Calculated properties

DFT-r2SCAN predicts that SmPtGa (Pnma, orthorhombic) has a crystallographic density Dx of 11.40 g/cm^3, an energy above the lowest-energy combination of other phases of -58 meV/atom and a DOS at EF of 0.53 per eV per atom. DFT-r2SCAN predicts that Rb2Mo9S11 (R-3c, rhombohedral) has a Mo 4d contribution to N(EF) in states per eV per Mo atom of 0.75 and a S 3p contribution to N(EF) in states per eV per S atom of 0.27. DFT-r2SCAN predicts that Al2WO6 (P-31m, trigonal) has a modulus of elasticity in shear of 185 GPa and a tensile modulus of 452 GPa. HSE06 with spin–orbit coupling predicts that electrons in the conduction band of Na2C6O4Br2·4H2O (P-1, triclinic) (remark: The electrons are so heavy that they may hop rather than move in bands, which the calculation assumes) has a thermopower at 300 K for a doping level of 1e+18 cm⁻³ of -699 μV K⁻¹, a thermopower at 300 K for a doping level of 1e+19 cm⁻³ of -500 μV K⁻¹, a thermopower at 300 K for a doping level of 1e+20 cm⁻³ of -301 μV K⁻¹ and a thermopower at 300 K for a doping level of 1e+21 cm⁻³ of -95 μV K⁻¹. rVV10 predicts that ordered ZrS1.5Se0.5 (Pm, monoclinic) has a B0 of 37 GPa. DFT-r2SCAN predicts that WMoFeB2 (Imm2) (remark: metallic, and in good metals electrons carry most of the heat) has a Pugh ratio (K/G) of 1.56, a longitudinal elastic wave velocity (vl) of 6.97 km s⁻¹, a shear-wave speed cs of 4.10 km s⁻¹, a Debye sound velocity vD of 4.55 km s⁻¹, a Debye temperature (ΘD) of 621 K and a minimum lattice thermal conductivity of 1.8 W/m-K. DFT-r2SCAN gives ordered Ba0.5Sr0.5NiP (P-3m1, trigonal) a mean atomic volume of 20.9 Å^3/atom. DFT-r2SCAN predicts that YMgIn2 (P4/mmm, tetragonal) has an Y 4d contribution to N(EF) in states per eV per Y atom of 0.56, an In 5s contribution to N(EF) in states per eV per In atom of 0.028 and an In 5p contribution to N(EF) in states per eV per In atom of 0.21.